Calculated properties

melt-quenched amorphous W₂₅O₇₅, hydrogen on the oxygen site by HSE06 (remark: this method failed its lab check; a learned potential made the glass) -> σ of ε(+1/0) − E_VBM over sites 0.14 eV
amorphous Si2N2O, interstitial O by HSE06 (remark: this method failed its lab check in oxides; a learned potential made the glass; the carrier often lies away from the defect) -> σ of ε(+1/0) − E_VBM over sites 0.65 eV
melt-quenched amorphous Nb₂₈.₅₇O₇₁.₄₃, gallium on the niobium site by HSE06 (remark: this method failed its lab check; a learned potential made the glass) -> σ of ε(0/-1) − E_VBM over sites 0.39 eV, σ of ε(-1/-2) − E_VBM over sites 0.28 eV, σ of ε(0/-2) − E_VBM over sites 0.18 eV
melt-quenched amorphous Zr₁₈.₁₈Al₁₈.₁₈O₆₃.₆₄, carbon on the oxygen site by HSE06 (remark: this method failed its lab check; a learned potential made the glass) -> σ of ε(+2/+1) − E_VBM over sites 0.41 eV, σ of ε(+1/0) − E_VBM over sites 0.38 eV, σ of ε(0/-1) − E_VBM over sites 0.57 eV, σ of ε(-1/-2) − E_VBM over sites 0.55 eV, σ of ε(+2/0) − E_VBM over sites 0.37 eV, σ of ε(+1/-1) − E_VBM over sites 0.25 eV